Computed values

## AgCuLaMg (#216)
r2SCAN results
absorption cross section per unit volume of a small sphere in water from 400 to 700 nm: 24 μm²/μm³
absorption cross section per unit volume of a small sphere in water from 700 to 1350 nm: 6.6 μm²/μm³

## BaBi₃Ir (#31)
r2SCAN+rVV10 results
absorption cross section per unit volume of a small sphere in water from 400 to 700 nm: 14 μm²/μm³
absorption cross section per unit volume of a small sphere in water from 700 to 1350 nm: 6.0 μm²/μm³

## Mo₃Nb₂Ti₃ (#71)
r2SCAN results
absorption cross section per unit volume of a small sphere in water from 400 to 700 nm: 13 μm²/μm³
absorption cross section per unit volume of a small sphere in water from 700 to 1350 nm: 4.0 μm²/μm³

## TiWCrMn (F-43m)
r2SCAN results
absorption cross section per unit volume of a small sphere in water from 400 to 700 nm: 7.3 μm²/μm³
absorption cross section per unit volume of a small sphere in water from 700 to 1350 nm: 4.4 μm²/μm³

## La2CuGa4Al3 (P-4m2)
r2SCAN results
absorption cross section per unit volume of a small sphere in water from 400 to 700 nm: 12 μm²/μm³
absorption cross section per unit volume of a small sphere in water from 700 to 1350 nm: 4.1 μm²/μm³

## GaS₈W₄ (#216)
r2SCAN results
absorption cross section per unit volume of a small sphere in water from 400 to 700 nm: 5.3 μm²/μm³
absorption cross section per unit volume of a small sphere in water from 700 to 1350 nm: 0.84 μm²/μm³

## Au₃Sr₅ (#140)
r2SCAN results
absorption cross section per unit volume of a small sphere in water from 400 to 700 nm: 60 μm²/μm³
absorption cross section per unit volume of a small sphere in water from 700 to 1350 nm: 5.5 μm²/μm³

## La2FeGa6 (Fm-3m)
r2SCAN results
absorption cross section per unit volume of a small sphere in water from 400 to 700 nm: 12 μm²/μm³
absorption cross section per unit volume of a small sphere in water from 700 to 1350 nm: 4.7 μm²/μm³